First-principles data

Q: What does GAM give for hexagonal KTlSi (potassium thallium silicide) [#187]?
A: The unit cell volume (Z = 1) is 102.4 Å³.

Q: What does PBEsol give for hexagonal Co-In compound CoIn3 [#194]?
A: The volume of the unit cell is 184.0 Å³, the number of atoms in the cell is 8 and the volume per atom is 22.99 Å³.

Task: estimate the r2SCAN+U result for orthorhombic Na2FeO3 (sodium iron oxide) [#70].
Answer: unit cell volume (Z = 16) 1026 Å³ and volume per atom 10.69 Å³

Q: What does r2SCAN+rVV10 give for NbO [Pm-3m]?
A: The volume of the conventional unit cell (Z = 3) is 74.57 Å³.

Q: What does vdW-DF3-opt2 give for monoclinic KTa2RuSe3 (potassium tantalum ruthenium selenide) [#11]?
A: The unit-cell volume (14 atoms) is 320.5 Å³.

Task: estimate the r2SCAN result for reedmergnerite (NaSi3BO8).
Answer: volume of the conventional unit cell 294.1 Å³ and number of atoms in the cell 26

Task: estimate the r2SCAN result for tetragonal NiScNSe [#123].
Answer: volume of the conventional unit cell 57.03 Å³ and number of formula units Z 1

Q: What does HSEsol give for monoclinic AlZn16Cd15PTe31 [#8]?
A: The cell volume is 3892 Å³ and the number of formula units Z is 2.